Within r2SCAN+U+rVV10, CoO2 in P-3c1 is found to have a sliding energy barrier of 0.16 meV/Å² and an interlayer sliding barrier (at the harder gap if there are two) of 0.16 meV/Å². monoclinic Pb$_{3}$Sn$_{3}$Se$_{5}$S in Cm was studied in vdW-DF3-opt2, where its sliding energy barrier equals 2.07 meV/Å². VS2 in P63/mmc was studied in r2SCAN+rVV10, where its sliding energy barrier equals 2.13 meV/Å² and its interlayer sliding barrier (at the harder gap if there are two) equals 2.13 meV/Å². orthorhombic Si$_{2}$Se in Cmcm was studied in r2SCAN+D4, where its sliding energy barrier equals 4.36 meV/Å². Within r2SCAN+rVV10, monoclinic FeSb$_{2}$Se$_{4}$ in C2/m is found to have a sliding energy barrier of 4.04 meV/Å² and an interlayer sliding barrier (at the harder gap if there are two) of 4.04 meV/Å². Within r2SCAN+rVV10, monoclinic Ta$_{2}$VSe$_{2}$S$_{4}$ in Cm is found to have a sliding energy barrier of 1.81 meV/Å² and an interlayer sliding barrier (at the harder gap if there are two) of 1.81 meV/Å². Within r2SCAN+rVV10, monoclinic NiCrTe$_{4}$ in C2/m is found to have a sliding energy barrier of 4.05 meV/Å² and an interlayer sliding barrier (at the harder gap if there are two) of 4.05 meV/Å². orthorhombic Si$_{2}$SeS in Pmc2$_{1}$ was studied in r2SCAN+D4, where its sliding energy barrier equals 6.23 meV/Å² and its interlayer sliding barrier (at the harder gap if there are two) equals 6.23 meV/Å².